SrTe (P6_3/mmc) | r²SCAN+rVV10 | net magnetic moment 0.00 μB/formula unit
Ce2US3 (P-3m1) | r²SCAN | magnetic moment per formula unit 0.77 μB
Ba3CoSb2O9 (P-3m1) | r²SCAN+U | total magnetic moment 0.00 μB per formula unit
BaZnMnO4 (Fmm2) | HLE16 | total magnetization 0.00 μB per formula unit
Lu2CdS4 (Fd-3m) | r²SCAN | total magnetic moment 0.00 μB per formula unit
WOs2Zn (Fm-3m) | r²SCAN | net moment 0.00 μB/formula unit
Y(OH)2Cl (P2_1/m) | r²SCAN+rVV10 | total magnetic moment 0.00 μB/formula unit
MgCoBO4 (Ccc2) | r²SCAN | total spin moment 0.00 μB per formula unit
YPuI4 (P2/m) | r²SCAN+rVV10 | total magnetic moment 6.85 μB per formula unit
CeRuPO (P4/nmm) | r²SCAN+rVV10 | net moment 0.7 μB/formula unit
Ti6OF (P-31c) | r²SCAN | total magnetic moment per formula unit 0.00 μB
SrTa2Cl12 (P-4) | r²SCAN+rVV10 | net moment m per formula unit 0.00 Bohr magnetons
GeW2O7 (P21/c) | r²SCAN+U+rVV10 (remark: the magnetic order is undecided) | total spin moment 0.00 μB per formula unit
PdNi4Cu4 (I4/mmm) | r²SCAN (remark: other calculations of this phase find no net moment) | magnetic moment per formula unit 2.12 μB
CrB-type HfAl | GGA-PBEsol | net magnetic moment 0.00 μB per formula unit
BaCa2Zn3Te2O12 (I4_1/acd) | r²SCAN | total magnetic moment per formula unit 0.00 μB
EuTe (Fm-3m) | GGA-PBEsol | total magnetic moment per formula unit 6.97 μB
BaPdAs (P-6m2) | r²SCAN | magnetic moment 0.00 μB per formula unit
VO2 (P6_3/mmc) | r²SCAN-L | total spin moment 0.74 μB/formula unit
Be2AsN3 (Imm2) | HSE | net moment per formula unit 0.00 μB
Al2SbP (I-42d) | r²SCAN+rVV10 | total magnetic moment 0.00 μB/formula unit
CoCuAs (P4/nmm) | LDA | magnetic moment 0.21 μB/formula unit
Fe3Co2Ni (P-3m1) | optB86b-vdW | magnetic moment per formula unit 11.99 μB
Na2PdS2 (Cmc21) | r²SCAN | magnetic moment 0.00 μB/formula unit
MnGe3Br8 (R-3m) | r²SCAN+U+rVV10 | magnetic moment per formula unit 0.00 μB
Na2NbIO7 (Imma) | r²SCAN | magnetic moment per formula unit 0.00 μB
Sr2Hg2U3O12 (C2/m) | r²SCAN | net magnetic moment 0.00 μB/formula unit
Rb2Cd2Br5Cl (P4/m) | GGA-PBEsol | total spin moment 0.00 μB/formula unit
AlGe2N4 (I-42d) | r²SCAN (remark: the magnetic order is undecided) | magnetic moment 1.00 μB per formula unit
NiGaAm3S7 (P6_3) | r²SCAN | magnetic moment 18.0 μB per formula unit
Sr2CaMn4O8 (Cmmm) | r²SCAN (remark: another spin order may be lower) | total spin moment per formula unit 17.05 μB
YRhGe (Pnma) | r²SCAN | net magnetic moment 0.00 μB/formula unit